Crystal  Symmetry  System  Method  Remark  Result
PbNb5Se8  C2/m  -  r2SCAN  -  field gradient Vzz (Pb) -59.4 ×10²¹ V/m²; field gradient's asymmetry (Pb) 0.20
tetragonal AgInGeSe4  #82  at 300 kelvin  r2SCAN+rVV10  -  lattice thermal conductivity (a) 1.5 W/(m K); lattice thermal conductivity (b) 1.5 W/(m K); lattice thermal conductivity (c) 1.9 W/(m K)
glassy Sb48Te35Se17 (at.%)  -  -  r2SCAN+rVV10  a learned potential made the glass  density 5.74 g/cm³
NbMoO4  Cmmm  -  r2SCAN  -  density 5.95 g/cm³; energy above competing phases 57 meV/atom; cohesive energy 6.32 eV/atom; states at Fermi level 0.26 per eV per atom
orthorhombic Fe-Pt-Ga compound FePt5Ga2  #65  -  r2SCAN  -  calculated band gap 0.00 eV
Sb2O3  Pccn  Sn on Sb's site  r2SCAN with HSE06 band edges  -  transition level above valence band (0/-1) 1.00 eV; transition level below conduction band (0/-1) 2.20 eV
orthorhombic BaLuAgTe3 (barium lutetium silver telluride)  #63  -  r2SCAN+rVV10  -  volume 31.3 Å³ per atom
Ti6WRh5  Cmmm  -  r2SCAN  -  interband ε2 (0.5 eV) 60; interband ε2 (0.75 eV) 31; interband ε2 (1 eV) 26; interband ε2 (1.25 eV) 27; interband ε2 (1.5 eV) 28; interband ε2 (2 eV) 30
orthorhombic PbS3O10  #60  -  r2SCAN  -  elastic constant (C11) 59.3 GPa; elastic constant (C12) 19.6 GPa; elastic constant (C13) 13.3 GPa; elastic constant (C22) 36.8 GPa; elastic constant (C23) 20.7 GPa; elastic constant (C33) 53.9 GPa
orthorhombic Mg2CoV2O8 (magnesium cobalt vanadium oxide)  #64  -  r2SCAN+U  -  effective density of valence states at 300 K 1.5e+20 per cm³; distance to the next valence band of its spin 0.14 eV; distance to the valence top of the other spin 0.29 eV
trigonal BaY2Se3 (barium yttrium selenide)  #164  P3m1 ordering, 17% unlike pairs  SevenNet-0 (machine-learned potential)  -  energy of formation -1.86 eV per atom
VF4  C2/c  -  HSE06  -  sizes of the largest moments within atomic spheres (V) 0.74 μB